Simulation summary

We ran r2SCAN+U on CsVO₂ in I4̄2d, #122 and found that its volume is 18.9 Å³/atom.